Computed values

r2SCAN gives filled skutterudite Os4YP12 an interband ε2 (3 eV) of 11 and an interband ε2 (5 eV) of 19.

r2SCAN gives hexagonal LaPd6Al4 intermetallic (P-6m2) an interband ε2 (0.5 eV) of 56, an interband ε2 (0.75 eV) of 49, an interband ε2 (1 eV) of 38, an interband ε2 (1.25 eV) of 30, an interband ε2 (1.5 eV) of 23 and an interband ε2 (2 eV) of 13.

r2SCAN gives orthorhombic ScRhPdPt intermetallic (Pmmm) an absorption of a small sphere in water (400 to 700 nm) of 11 μm²/μm³ and an absorption of a small sphere in water (700 to 1350 nm) of 5.1 μm²/μm³.

r2SCAN+rVV10 gives hexagonal barium palladium copper antimonide (Ba2PdCuSb2) (P-6m2) an absorption of a small sphere in water (400 to 700 nm) of 19 μm²/μm³ and an absorption of a small sphere in water (700 to 1350 nm) of 8.4 μm²/μm³.

r2SCAN predicts that orthorhombic Au8In2Ga intermetallic (Immm) has an electrons per atom (filled shells, Ga 4s) of 1.3, a band centre from the Fermi level (filled shells, Ga 4s) of -7.52 eV, an electrons per atom (filled shells, Ga 4p) of 2.6 and a band centre from the Fermi level (filled shells, Ga 4p) of -4.32 eV.

r2SCAN gives monoclinic Pb7STe6 (C2/m) (+1% biaxial strain in the (001) plane) a theoretical band gap of 0.9 eV.

r2SCAN with HSE06 band edges gives N on O's site in Ag2O3 (Fdd2) (site 16b at 0.02 0.33 0.12) a transition level above valence band (+1/0) of 0.74 eV, a transition level below conduction band (+1/0) of 1.02 eV, a transition level above valence band (0/-1) of 1.71 eV and a transition level below conduction band (0/-1) of 0.04 eV.

r2SCAN gives trigonal La2AgIn3 intermetallic (P3m1) (at 1.5 GPa) a lowest optical phonon at the zone centre (negative if imaginary) of 75.99 cm⁻¹.

r2SCAN predicts that orthorhombic BaNH11B2 (Pnma) has a quadrupole coupling size (N) of 3.61 MHz and a highest NQR line (N) of 2.73 MHz.

r2SCAN gives tetragonal Ru2PdZn9 intermetallic (P4/mmm) an interband ε2 (3 eV) of 11 and an interband ε2 (5 eV) of 10.

r2SCAN+rVV10 predicts that P21/c HfO2(10-1) on P41212 SiO2(100) has a shortest distance across of 1.63 Å and an interface dipole of -5.48 eV.

r2SCAN predicts that Ca3RhP2 (Pnma) has a states at the Fermi level per eV per atom of its element (Ca 3d) of 0.13, a states at the Fermi level per eV per atom of its element (Rh 4d) of 0.66 and a states at the Fermi level per eV per atom of its element (P 3p) of 0.27.

r2SCAN gives orthorhombic Li3FeN2 (lithium iron nitride) (Ibam) a mean field temperature of 2690 K, a Curie Weiss temperature of -3270 K, a magnon bandwidth of 326 meV and a fastest magnon speed of 120 km/s.

r2SCAN predicts that orthorhombic hafnium aluminum nitride (Hf3AlN) (Cmcm) has an electron phonon coupling lambda of 0.39, a three lowest branches share of lambda of 17 %, a superconducting temperature of 0.29 K, a superconducting temperature anisotropic of 0.31 K, a superconducting temperature by McMillan's formula of 0.33 K and a superconducting temperature by Allen and Dynes formula of 0.33 K.

HSE06 gives Ti on Al's site next to Y on Al's site in alpha-Al2O3 (R-3c) a transition level above valence band (+2/+1) of 0.13 eV, a transition level below conduction band (+2/+1) of 7.98 eV, a transition level above valence band (+1/0) of 4.18 eV, a transition level below conduction band (+1/0) of 3.93 eV, a transition level above valence band (0/-1) of 6.03 eV and a transition level below conduction band (0/-1) of 2.08 eV.

r2SCAN gives Sc5Pt4Si6 (Immm) a shear modulus of 83.4 GPa, a Young's modulus of 210 GPa, a Poisson ratio of 0.26, a density of 7.85 g/cm³, a hydrostatic bulk modulus of 143 GPa and a universal anisotropy index of 0.13.

r2SCAN predicts that scheelite-type neodymium arsenate (at 300 K) has a frequency below which heat is carried in 100 nm grains (50%) of 89 cm-1 and a frequency below which heat is carried in 100 nm grains (90%) of 232 cm-1.

r2SCAN predicts that the 119Sn Mössbauer spectrum of KPuSn2Cl8 (P-1) has an isomer shift against CaSnO3 or SnO2 (Sn) of 3.98 mm/s, a quadrupole splitting (Sn) of 1.20 mm/s, a field gradient Vzz (Sn) of -14.5 ×10²¹ V/m² and a field gradient's asymmetry (Sn) of 0.14.

r2SCAN+rVV10 gives K3Fe2Se4 (Pnma) a highest phonon frequency of 288 cm-1, a mean phonon frequency of 136 cm-1, a Debye temperature of the mean phonon frequency of 261 K, a widest phonon gap of 11 cm-1, a zero point energy of 25.3 meV/atom and an isochoric specific heat at 298 K of 0.394 J/(g K).

r2SCAN+rVV10 gives LaFeP (P4/nmm) an exfoliation energy of 63.0 meV/Å², an exfoliation energy of 154 meV/atom, a layer states at Fermi level of 0.39 per eV per atom, a layer work function of 2.87 eV and a layer thickness between outermost nuclei of 4.78 Å.

r2SCAN gives D023-VAl3 (I4/mmm) a volume of 14 Å³ per atom.

r2SCAN gives tetragonal strontium copper aluminum silicide (SrCuAlSi2) (I-4m2) a density of 4.219 g/cm³, a mean distance to the nearest neighbour of 2.624 Å, a lattice constant a of 4.241 Å, a lattice constant c of 10.25 Å and a mean distance from the Sr site to its 16 nearest neighbours of 3.281 Å.

r2SCAN+rVV10 gives hexagonal Pt2Si3(0001) deposited on orthorhombic Ru5Si3(010) a work of separation of 3.44 J/m², a shortest distance across of 2.32 Å and a contact potential of 0.05 eV.

r2SCAN+U gives monoclinic VCaSiO5 (C2/c) a density of 3.68 g/cm³ and an energy above competing phases of -4 meV/atom.

r2SCAN+rVV10 shifted to the HSE06 gap predicts that monoclinic SiI2Br (C2/m) has a refractive index at long wavelengths of 2.00, an electronic permittivity of 4.01, a refractive index at 589 nm of 2.07, a birefringence at long wavelengths of 0.215, a birefringence at 589 nm of 0.246 and a Abbe number of 19.

r2SCAN gives rhombohedral calcium zirconium tin oxide (Ca2ZrSnO6) (R3) (remark: signs depend on the cell's orientation) a second-harmonic coefficient (d33) of -2.39 pm/V, a second-harmonic coefficient (d22) of 1.12 pm/V, a second-harmonic coefficient (d11) of -0.08 pm/V and a second-harmonic coefficient (d31) of -0.01 pm/V.

r2SCAN gives hexagonal Sc3RhPd2Sn3 intermetallic (P-62m) a mean interband ε2 from 800 to 2500 nm of 14.

r2SCAN gives tetragonal hafnium zirconium oxide (HfZr2O6) (I4_1/amd) a volume of 14 Å³ per atom.

r2SCAN gives cubic RhPtCuSn intermetallic (F-43m) a states at the Fermi level of 0.67 per eV per atom.

r2SCAN+U predicts that monoclinic silver copper nickel fluoride (Ag2CuNiF6) (P2_1/c) has a hole mass (normal to the ab plane) of 4.7 m_e, a hole mass (along b) of 25 m_e and a hole mass (along a) of 39 m_e.

r2SCAN+U gives CaFePuO6 (P-31c) an energy above hull of 104 meV/atom and a density of 5.97 g/cm³.

r2SCAN with HSE06 band edges predicts that the PtSn/cadmium sulfide (10-10) interface (remark: this method failed its lab check) has an electron barrier of 0.11 eV and a hole barrier of 2.05 eV.